Calculated properties

yttrium manganese indium carbide (Y2MnInC) (space group No. 123) was studied in r²SCAN, where its volume per atom equals 20.2 Å³/atom.
C6H6N2O8U (space group No. 7) was studied in r²SCAN+rVV10 shifted to the HSE06 gap, where its n∞ equals 1.77, its ε∞ equals 3.13, its 589 nm refractive index equals 1.81, its double refraction at long wavelengths equals 0.101, its Δn(589 nm) equals 0.113 and its V-number equals 29.